Ca4LuO(BO3)3 (Cm) (at 300 K) was studied in r2SCAN, where its frequency ω at which the normalized cumulative κ_L reaches 50% equals 67 cm^-1 and its frequency ω at which the normalized cumulative κ_L reaches 90% equals 265 cm^-1.

Cu2CdGeSe2S2 (Fmm2) (at 300 K) was studied in r2SCAN, where its frequency ω at which the normalized cumulative κ_L reaches 50% equals 28 cm^-1 and its frequency ω at which the normalized cumulative κ_L reaches 90% equals 67 cm^-1.

Within r2SCAN+rVV10, ordered InAs0.5P0.5 (I-42d) (for T = 600 K) is found to have a frequency ω at which the normalized cumulative κ_L reaches 50% of 34 cm^-1 and a frequency ω at which the normalized cumulative κ_L reaches 90% of 73 cm^-1.

YAl3O6 (C2/c) (for T = 300 K) was studied in r2SCAN, where its frequency ω at which the normalized cumulative κ_L reaches 50% equals 86 cm^-1 and its frequency ω at which the normalized cumulative κ_L reaches 90% equals 303 cm^-1.

Mg2PSe (R3m) (at 300 K) was studied in r2SCAN, where its frequency ω at which the normalized cumulative κ_L reaches 50% equals 85 cm^-1 and its frequency ω at which the normalized cumulative κ_L reaches 90% equals 172 cm^-1.

LiH2PO4 (Pna21) (at 300 K) was studied in r2SCAN, where its frequency ω at which the normalized cumulative κ_L reaches 50% equals 45 cm^-1 and its frequency ω at which the normalized cumulative κ_L reaches 90% equals 173 cm^-1.

AgS2O7 (P-1) (for T = 300 K) was studied in r2SCAN, where its frequency ω at which the normalized cumulative κ_L reaches 50% equals 41 cm^-1 and its frequency ω at which the normalized cumulative κ_L reaches 90% equals 299 cm^-1.

Within r2SCAN+U, Sr2BiNiO6 (I4/m) (for T = 300 K) is found to have a frequency ω at which the normalized cumulative κ_L reaches 50% of 64 cm^-1 and a frequency ω at which the normalized cumulative κ_L reaches 90% of 286 cm^-1.

Within r2SCAN, MoN2 (P63/mmc) (at 600 K) is found to have a frequency ω at which the normalized cumulative κ_L reaches 50% of 161 cm^-1 and a frequency ω at which the normalized cumulative κ_L reaches 90% of 281 cm^-1.

Within r2SCAN, Lu3(SeO3)4F (P63) (for T = 300 K) is found to have a frequency ω at which the normalized cumulative κ_L reaches 50% of 32 cm^-1 and a frequency ω at which the normalized cumulative κ_L reaches 90% of 109 cm^-1.

GeSeS (Pmm2) (for T = 600 K) was studied in r2SCAN+rVV10, where its frequency ω at which the normalized cumulative κ_L reaches 50% equals 62 cm^-1 and its frequency ω at which the normalized cumulative κ_L reaches 90% equals 131 cm^-1.

Within r2SCAN, NaTm(SO4)2 (P21/m) (for T = 300 K) is found to have a frequency ω at which the normalized cumulative κ_L reaches 50% of 49 cm^-1 and a frequency ω at which the normalized cumulative κ_L reaches 90% of 225 cm^-1.

Within r2SCAN+rVV10, La3MgAlSe7 (P63) (at 300 K) is found to have a frequency ω at which the normalized cumulative κ_L reaches 50% of 31 cm^-1 and a frequency ω at which the normalized cumulative κ_L reaches 90% of 91 cm^-1.

Within r2SCAN, LiTaO2 (P63/mmc) (for T = 300 K) is found to have a frequency ω at which the normalized cumulative κ_L reaches 50% of 155 cm^-1 and a frequency ω at which the normalized cumulative κ_L reaches 90% of 227 cm^-1.

Within r2SCAN+U, Ni2Te3O8 (C2/c) (at 600 K) is found to have a frequency ω at which the normalized cumulative κ_L reaches 50% of 45 cm^-1 and a frequency ω at which the normalized cumulative κ_L reaches 90% of 176 cm^-1.

Within r2SCAN, Sr6CdSn(BO3)6 (R-3) (for T = 300 K) is found to have a frequency ω at which the normalized cumulative κ_L reaches 50% of 48 cm^-1 and a frequency ω at which the normalized cumulative κ_L reaches 90% of 122 cm^-1.

Within r2SCAN, Y2HfO5 (Pnma) (for T = 600 K) is found to have a frequency ω at which the normalized cumulative κ_L reaches 50% of 55 cm^-1 and a frequency ω at which the normalized cumulative κ_L reaches 90% of 177 cm^-1.

HfRuIrAl (F-43m) (at 600 K) was studied in r2SCAN, where its frequency ω at which the normalized cumulative κ_L reaches 50% equals 78 cm^-1 and its frequency ω at which the normalized cumulative κ_L reaches 90% equals 155 cm^-1.

Ba2Sb2O7 (Imma) (for T = 300 K) was studied in r2SCAN, where its frequency ω at which the normalized cumulative κ_L reaches 50% equals 66 cm^-1 and its frequency ω at which the normalized cumulative κ_L reaches 90% equals 257 cm^-1.

Within r2SCAN+rVV10, NbSe2Br2 (C2/m) (for T = 300 K) is found to have a frequency ω at which the normalized cumulative κ_L reaches 50% of 35 cm^-1 and a frequency ω at which the normalized cumulative κ_L reaches 90% of 73 cm^-1.

Within r2SCAN+U, SnV3O8 (P1) (at 300 K) is found to have a frequency ω at which the normalized cumulative κ_L reaches 50% of 80 cm^-1 and a frequency ω at which the normalized cumulative κ_L reaches 90% of 220 cm^-1.

AgAlGeO4 (I-4) (for T = 600 K) was studied in r2SCAN, where its frequency ω at which the normalized cumulative κ_L reaches 50% equals 49 cm^-1 and its frequency ω at which the normalized cumulative κ_L reaches 90% equals 290 cm^-1.

Within r2SCAN, Ba4AlSbO8 (Cmmm) (for T = 600 K) is found to have a frequency ω at which the normalized cumulative κ_L reaches 50% of 53 cm^-1 and a frequency ω at which the normalized cumulative κ_L reaches 90% of 313 cm^-1.

Within r2SCAN, Ta3Ge (P42/n) (for T = 300 K) is found to have a frequency ω at which the normalized cumulative κ_L reaches 50% of 50 cm^-1 and a frequency ω at which the normalized cumulative κ_L reaches 90% of 99 cm^-1.